Calculations on monoclinic LiCrTcO₄ (Pc) with r²SCAN+U yield a net magnetic moment of 0.00 μB per formula unit. Calculations on hexagonal LuCo₃B₂ (P6/mmm) with HSE06+D3 yield a total magnetic moment per formula unit of 0.99 μB. Calculations on tetragonal KInTe₂ (I4/mcm) with DFT (PBE) yield a total spin moment per formula unit of 0.00 μB. Calculations on In2Nb3HS6 (P-3c1) with r²SCAN+rVV10 yield a net magnetic moment of 0.00 μB per formula unit. Calculations on monoclinic Ag₁₁ZnV₁₂F₇₂ (C2/m) with r2SCAN meta-GGA (remark: the magnetic order is undecided) yield a total magnetic moment of 1.00 μB/formula unit. Calculations on triclinic RbAg₂TiF₈ (P-1) with r2SCAN meta-GGA yield a magnetic moment of 1.00 μB/formula unit. Calculations on trigonal KMnNpO₆ (P312) with r²SCAN+U yield a magnetic moment of 3.00 μB per formula unit. Calculations on NaInTe2 (I-42d) with HSE06 hybrid DFT yield a magnetic moment of 0.00 μB per formula unit.